vdW-DF3-opt2 gives thallium lead oxide (Tl2Pb2O3) in No. 166 a magnetic moment of 0.0 μ_B/atom.
r²SCAN predicts that MgGeF6 in R-3 has an E_above_hull of 0.0 meV atom⁻¹, a crystal binding energy relative to isolated atoms of 4.50 eV atom⁻¹ and a density of 3.68 g/cm^3.
r²SCAN+rVV10 gives amorphous tin gallium aluminum oxide (Sn0.55Ga0.29Al0.16O1.775) (remark: a learned potential made the glass) an average Born effective charge of Al of 2.98 e, an average Born effective charge of Ga of 3.08 e, an average Born effective charge of O of -2.02 e and an average Born effective charge of Sn of 4.03 e.
r²SCAN + spin-orbit coupling predicts that β-CsSb has a valence-band spin splitting of 0.00 meV, a valence-band spin-splitting constant of 0.00 eV Å, a SOC-induced conduction-band spin splitting of 0.00 meV and a conduction-band spin-splitting constant α of 0.00 eV Å.
r²SCAN gives Mo4CP2 in Pbam a density of 7.96 g/cm^3, a decomposition energy ΔE_d (compound minus competing phases) of 98 meV atom⁻¹, a crystal binding energy relative to isolated atoms of 5.64 eV atom⁻¹ and a density of states at the Fermi energy of 0.63 per eV per atom.
r²SCAN predicts that intermetallic Ca4Pt2Ag in No. 166 has a Ca 3d partial density of states at the Fermi level per eV per Ca atom of 0.26, a Pt 5d partial density of states at the Fermi level per eV per Pt atom of 0.093 and an Ag 4d partial density of states at the Fermi level per eV per Ag atom of 0.011.
r²SCAN predicts that lanthanum nickel silver arsenide (La2Ni4AgAs3) in No. 115 has an unscreened intraband plasma energy of 3.25 eV, a minimum principal-axis bare plasma energy ħω_p,min of 1.89 eV, a lowest bulk plasmon energy of 14.19 eV, an α_s (opaque sample) of 49 %, a luminous transmittance T_lum for a 10 nm thin film of 30 % and a hyperbolic spectral bandwidth Δ(ħω) of 0.00 eV.
r²SCAN+rVV10 gives C12H10Cl2Cu2N2 in No. 14 a Bader volume averaged over N sites of 12.9 Å³, a Bader volume averaged over H sites of 5.9 Å³, a Bader volume averaged over Cu sites of 13.7 Å³, a Bader volume averaged over C sites of 10.0 Å³ and a Bader volume averaged over Cl sites of 27.7 Å³.